## Zr3NiPd3As4 (space group Pm)
r2SCAN results
states at the Fermi level per eV per atom of its element (Zr 4d): 0.18
states at the Fermi level per eV per atom of its element (Ni 3d): 0.18
states at the Fermi level per eV per atom of its element (Pd 4d): 0.066
states at the Fermi level per eV per atom of its element (As 4s): 0.004
states at the Fermi level per eV per atom of its element (As 4p): 0.069

## Bi4In9Ga3S24 (space group Pm)
r2SCAN shifted to the HSE06 gap + spin-orbit coupling results
calculated onset above band gap: 0.10 eV
onset of direct absorption at 10 per μm: 2.79 eV
direct absorption at 589 nm: 0.00 per μm
efficiency of an ideal solar cell 0.5 μm thick by direct absorption: 12.9 %

## TaCu3Al2 (space group P63/mmc)
rVV10 results
density of states within about 0.4 eV of the Fermi level: 0.356 states/eV per atom

## RuRhPtAl3 (space group Amm2), neutral Al vacancy (V_Al) (next to 6 Al, 2 Pt, 4 Rh and 2 Ru), pure-element reservoirs, 24-atom supercell
r2SCAN-L results
remark: doubtful: it includes the strain energy of another functional's geometry
formation energy: 2.42 eV

## NiPd2Te2 (space group Ibam)
r2SCAN results
quadrupole coupling size (Pd): 46.3 MHz
highest NQR line (Pd): 12.3 MHz
field gradient Vzz (Te): -4.23 ×10²¹ V/m²
field gradient's asymmetry (Te): 0.53

## YNbO4 (yttrium niobate) (space group P2/c)
r2SCAN results
net magnetic moment: 0.00 μB per atom

## La2MnZnN (space group P4/mmm)
LAK results
net magnetic moment: 0.00 μB per atom

## VW2TiSi8 (space group P4/mmm)
r2SCAN results
formation energy: -0.35 eV per atom

## ZrSb (space group P213)
r2SCAN results
formation energy: -0.80 eV per atom

## La4BiTe3 (space group I4/mmm)
r2SCAN+rVV10 results
states at the Fermi level per eV per atom of its element (La 5d): 0.81
states at the Fermi level per eV per atom of its element (La 4f): 0.19
states at the Fermi level per eV per atom of its element (Bi 6s): 0.005
states at the Fermi level per eV per atom of its element (Bi 6p): 0.12
states at the Fermi level per eV per atom of its element (Te 5s): 0.003
states at the Fermi level per eV per atom of its element (Te 5p): 0.061

## UNiRuPt (space group Pmmm)
r2SCAN results
net magnetic moment: 0.09 μB per atom

## Ti4Rh2N (space group Fd-3m)
r2SCAN results
plasma frequency: 1.80 eV
rms Fermi velocity: 1.28 ×10⁵ m/s
resistivity times mean free path: 22.2 ×10⁻¹⁶ Ω m²